GaIn$_{3}$Sb$_{4}$ (I-42m)
functional: HSE06+D3
unit-cell volume: 509.3 Å³
number of formula units Z: 2

barium hexafluorostannate (R-3m, no. 166)
functional: HSE
unit cell volume (hexagonal axes, Z = 3): 371.2 Å³

Co$_{3}$Ti$_{7}$ (P6$_{3}$mc)
functional: r²SCAN
unit cell volume: 303.6 Å³
number of formula units Z: 2

Mo2W7 (P-3m1)
functional: r²SCAN
volume of the unit cell: 142.7 Å³
number of formula units Z: 1

SnGeSi$_{2}$Se$_{8}$ (Imm2)
functional: SevenNet-l3i5 (machine-learned potential)
cell volume: 580.1 Å³
number of formula units Z: 2

BiCl3 (P-3)
functional: PET-OMat-S+D3(BJ) (machine-learned potential)
cell volume: 807.7 Å³
number of atoms in the cell: 24
volume per atom: 33.66 Å³

PbSnTl$_{2}$Te$_{3}$ (Cm)
functional: PET-MAD-S 1.6 (machine-learned potential)
unit-cell volume: 512.2 Å³
number of atoms in the cell: 14

TiSrO$_{3}$ (Imma)
functional: CHGNet 0.3.0 (machine-learned potential)
unit cell volume (Z = 4): 245.1 Å³

RuCoYP$_{2}$ (F222)
functional: PET-OMat-S (machine-learned potential)
volume of the unit cell: 294.3 Å³
number of atoms in the cell: 20
volume per atom: 14.72 Å³

wolframite NbInO$_{4}$
functional: PET-OMat-S+D3(BJ) (machine-learned potential)
volume of the conventional unit cell: 149.0 Å³
number of atoms in the cell: 12
volume per atom: 12.42 Å³

Ir$_{7}$Fe (Fm-3m)
functional: GGA-PBEsol
remark: not the ground state
conventional cell volume (Z = 4): 441.1 Å³
volume per atom: 13.78 Å³

Sn$_{8}$Au$_{7}$AgSb$_{8}$ (P1)
functional: GGA-PBEsol
unit cell volume: 594.0 Å³
number of formula units Z: 1
volume per atom: 24.75 Å³

AlIn$_{3}$P$_{3}$Sb (R3m)
functional: SG4
volume of the unit cell (hexagonal axes): 623.0 Å³
number of formula units Z: 3

PtIr$_{3}$Eu$_{2}$ (R-3m)
functional: SevenNet-0 (machine-learned potential)
cell volume V (hexagonal axes, Z = 3): 343.4 Å³

Sn2GeC5 (Pmm2)
functional: GGA-PBE
volume of the conventional unit cell (8 atoms): 125.0 Å³
volume per atom: 15.62 Å³

InZrHfC (R3m)
functional: r²SCAN
cell volume (hexagonal axes): 216.0 Å³
number of formula units Z: 3